Simulation summary

DFT (r2SCAN) predicts that Pd4Pt in R-3m has a L* of 88, a color coordinate a* of 2, a colour coordinate b* of 2 and a CIELAB chroma C* of 3.

PET-OMat-S (machine-learned potential) predicts that RhCu2Al4 in Cmmm (biaxial ε∥ = +2%, (001) plane) has an energy relative to the unstrained structure of 8.447 meV per atom and an average in-plane stress (σxx + σyy)/2 (tensile > 0) of 4.486 GPa.

PBEsol+DMFT at 600 K with U = 5.4 eV and a fixed double counting, paramagnetic gives NbCr2C2 in P-3m1 (u: 5.4, double counting: fixed, bands: pbesol, kelvin: 600) a DMFT gap in the paramagnetic phase of 0.0 eV, a ratio of the DMFT effective mass to the band mass of 1.94, a Sommerfeld constant per formula unit calculated within DMFT of 19.5 mJ/(mol K²), a largest long-lived local moment along one axis in paramagnetic DMFT of 0.89 Bohr magnetons and a largest single-axis instantaneous local moment from dynamical mean-field theory of 2.21 Bohr magnetons.

r2SCAN+U gives samarium cobaltate perovskite an elastic stiffness C44 of 104 GPa, an elastic stiffness C55 of 133 GPa and an elastic stiffness C66 of 119 GPa.

r2SCAN with HSE06 band edges gives Mg-site Al (Al_Mg) in magnesium diselenite in Pbcn an emission FWHM at 300 K for hole capture in charge state 0 of 0.77 eV.

r2SCAN+rVV10 predicts that ZrGeTeSe3 in Cmc21 has an elastic stiffness C44 of 11.9 GPa, an elastic stiffness C55 of 21.0 GPa and an elastic stiffness C66 of 14.3 GPa.

DFT (r2SCAN) predicts that Zr2PdH2 in I4/mmm has an absorption cross section per particle volume (C_abs/V) for a small sphere immersed in water, 400 to 700 nm of 23 μm²/μm³ and an absorption cross section per particle volume (C_abs/V) for a small sphere immersed in water, 700 to 1350 nm of 7.3 μm²/μm³.

r2SCAN+rVV10 gives Al2HfSe5 in C2/m a ΔEf of -1.17 eV per atom.

DFT (r2SCAN) gives Sc3Zr3MnAs2 in P-62m an average Bader volume of Sc of 12.9 Å3, an average Bader volume of Zr of 19.5 Å3, an average Bader volume of Mn of 26.4 Å3 and an average Bader volume of As of 29.9 Å3.

r2SCAN+rVV10 with HSE06 band edges gives Te-site Sb (Sb_Te) in smirnite (Bi2O2(TeO3)) (in the growth limit that most favours this defect) a defect formation energy at mid-gap of 1.18 eV.

RPBE gives the (131) surface of YNiSn3 in Cmmm an adsorption energy of atomic hydrogen at the GGA-RPBE level of -0.23 eV, a DFT-RPBE CH3 adsorption energy of 0.78 eV and an E_ads(H) − E_ads(CH3) (RPBE) of -1.01 eV.

r2SCAN+rVV10 predicts that Si0.62Mg0.17Y0.11Al0.1O0.593N0.755 glass (remark: a learned potential made the glass; this method failed its lab check; its conductivities tend to be low) has a thermal conductivity at 300 K from Allen-Feldman theory of 1.09 W/(m K) and a thermal diffusivity a (T = 300 K) of 0.508 mm²/s.

DFT (r2SCAN) gives NaAcBe2H8 in P-3 a Vzz(Na) of -0.97 ×10²¹ V/m², an electric field gradient asymmetry η at the sodium nucleus of 0.00, an unsigned quadrupole coupling constant (QCC) of Na of 2.44 MHz, a highest ν_NQR(Na) of 1.22 MHz, a Vzz(Ac) of -15.3 ×10²¹ V/m² and an electric field gradient asymmetry η at the actinium nucleus of 0.00.

r2SCAN+rVV10 predicts that Tl2Pb3Br8 in C2/m has a per-atom electron population of the occupied Tl(6s) states of 2.0, a centre of gravity of the occupied Tl 6s states with respect to the top of the valence band of -3.58 eV, a per-atom electron population of the occupied Tl(6p) states of 0.8, a per-atom electron population of the occupied Pb(6s) states of 2.0, a centre of gravity of the occupied Pb 6s states with respect to the top of the valence band of -6.57 eV and a per-atom electron population of the occupied Pb(6p) states of 1.4.

DFT (r2SCAN) predicts that ordered Cs0.5K0.5H2 in P1 has an E(VB) − E(VB−1) of 0.20 eV.

r2SCAN+rVV10 shifted to the HSE06 gap predicts that C36H34N2NiO6 in P-1 has a lowest photon energy with direct absorption coefficient α_dir ≥ 1 μm⁻¹ of 2.95 eV, a calculated absorption edge offset above Eg of 0.29 eV, a lowest photon energy with direct absorption coefficient α_dir ≥ 10 μm⁻¹ of 3.00 eV, a direct absorption coefficient at 589 nm of 0.00 per μm and a theoretical maximum power conversion efficiency of a 0.5 μm thick solar cell from direct absorption of 4.1 %.

hybrid DFT (HSE06) predicts that TiNH in F-43m (remark: doubtful) has a frequency of the lowest Γ-point optical mode (negative values denote imaginary frequencies) of 190.5 cm⁻¹.

HSEsol gives ordered BeS0.2Te0.8 in R3m (biaxial ε∥ = +2%, (10-10) plane) a calculated lowest direct bandgap of 2.478 eV.

DFT (r2SCAN) gives TmCoGe in Pnma an unsigned quadrupole coupling constant (QCC) of Ge of 19.4 MHz and a highest ν_NQR(Ge) of 3.12 MHz.

DFT (r2SCAN) predicts that the (101) YAg2Si2 surface in I4/mmm (outermost layer half a layer of Y, subsurface Ag) has a Δz of surface Y (positive away from the slab center) of -0.44 Å.

r2SCAN with HSE06 band edges gives N on O's site in Ba2Si3O8 in P21 (site 2a at 0.5 0.36 0.71) an E(+/0) - E_VBM of 0.06 eV, an E_CBM - E(+/0) of 6.22 eV, an E(0/−) - E_VBM of 2.17 eV and an E_CBM - E(0/−) of 4.12 eV.

HSE06+SOC predicts that SrSn2As2 in R-3m has a conductivity-to-relaxation-time ratio (undoped, a direction, 300 K) of 0.72 ×10¹⁸ per Ω m s, a conductivity-to-relaxation-time ratio (undoped, a direction, 600 K) of 3.9 ×10¹⁸ per Ω m s, a conductivity-to-relaxation-time ratio (undoped, a direction, 900 K) of 9.2 ×10¹⁸ per Ω m s, an intrinsic c-axis conductivity per unit relaxation time (σc/τ) at T = 300 K of 0.39 ×10¹⁸ per Ω m s, an intrinsic c-axis conductivity per unit relaxation time (σc/τ) at T = 600 K of 1.9 ×10¹⁸ per Ω m s and an intrinsic c-axis conductivity per unit relaxation time (σc/τ) at T = 900 K of 4.3 ×10¹⁸ per Ω m s.

r2SCAN+rVV10 predicts that Tl2CdBr2Cl2 in Ama2 has a centre of gravity of the occupied Br 4p states with respect to the top of the valence band of -1.68 eV, a per-atom electron population of the occupied Cl(3p) states of 5.5 and a centre of gravity of the occupied Cl 3p states with respect to the top of the valence band of -2.25 eV.

r2SCAN+rVV10 gives C6H8N2O4 in P21/c a bulk modulus of 12.5 GPa.

vdW-DF2 gives zinc-blende indium monoarsenide in F-43m a ΔEf of -0.24 eV per atom. In experiments on InAs (F-43m), the formation enthalpy is -57.8 kJ/mol.

DFT (r2SCAN) predicts that La3Pd4Zn2 in C2/m has a hyperbolic spectral bandwidth Δ(ħω) of 0.00 eV and an average imaginary part of the interband relative permittivity (800–2500 nm) of 43.

DFT (r2SCAN) gives Sc2Pd3Sn in P-3m1 a plasma frequency of 3.09 eV, a vF,rms of 3.65 ×10⁵ m/s, an electrical resistivity times electron MFP of 20.4 ×10⁻¹⁶ Ω m², a lowest plasma frequency ωp of 3.06 eV, a ħω_p (max) of 3.11 eV and a product of bulk resistivity and mean free path (ρ0λ) along the optimal axis of 19.8 ×10⁻¹⁶ Ω m².

r2SCAN+U predicts that YCrGeO5 in Pbam (absolute temperature 600 K) has an ω at 50% κph accumulation (100 nm grains) of 87 cm⁻¹ and an ω at 90% κph accumulation (100 nm grains) of 310 cm⁻¹.

r2SCAN+rVV10 gives C2H5KN3O3PS2 in P-1 a bulk modulus divided by modulus of rigidity of 1.74, a longitudinal wave velocity of 3.79 km s⁻¹, a transverse sound velocity of 2.16 km s⁻¹, an average sound speed v_avg of 2.40 km s⁻¹, a θ_Debye of 305 K and a κL,min of 0.82 W/(m K).

r2SCAN shifted to the HSE06 gap predicts that Rb2HPO4 in P21 has an index of refraction at 589 nm approximately perpendicular to the bc-plane of 1.53, a refractive index along the b axis at 589 nm of 1.53 and a refractive index at 589 nm at 8° to the c axis of 1.55.

mBEEF gives VCo3Ga2 in Cmmm a density of electronic states g(E) within roughly 0.4 eV on either side of the Fermi level of 0.503 states/eV per atom, a spin polarization near the Fermi level of 45.55 % and a largest atomic spin magnetic moment of 1.064 Bohr magnetons.

DFT (r2SCAN) gives K2Hf2O5 in Pnna a highest polar longitudinal optical phonon frequency of 773 cm⁻¹.